First-principles data

When a Ga-on-As antisite defect paired with a S-for-As substitution in zinc blende gallium(III) arsenide (F-43m, cubic) is calculated with HSE06, the binding energy of the complex (p-type limit, E_F = E_v, energy cost of separating the pair) is -0.03 eV, the binding energy of the complex (E_F = E_v + E_g/2, energy cost of separating the pair) is 0.57 eV, the binding energy of the complex (n-type limit, E_F = E_c, energy cost of separating the pair) is 0.61 eV and the binding energy of the complex (neutral pair from neutral constituents, energy cost of separating the pair) is 1.30 eV.
When a Mg-for-Si substitution paired with a N-for-O substitution in α-quartz silicon dioxide (P3_221, trigonal) is calculated with r2SCAN (remark: Mg_Si–N_O can rearrange into a lower defect), the binding energy of the complex (Mg_{Si} (q = -1) + N_{O} (q = 0) → (Mg_{Si}–N_{O}) (q = -1), energy cost of separating the pair) is 1.10 eV and the binding energy of the complex (Mg_{Si} (q = -2) + N_{O} (q = 0) → (Mg_{Si}–N_{O}) (q = -2), energy cost of separating the pair) is -0.27 eV.